{"formula": "MoSSe/Mo0.25W0.75Se2 van der Waals heterostructure", "xc": "r2SCAN+rVV10", "interface binding energy [meV/Å^2]": 17.5, "d_int [Å]": 3.53, "interface dipole energy [eV]": -0.00676}